[r²SCAN+rVV10] K7 Tb1 Te2 [R-3m, rhombohedral] (remark: 4f moments left out): magnetic moment = 0.00 μB/atom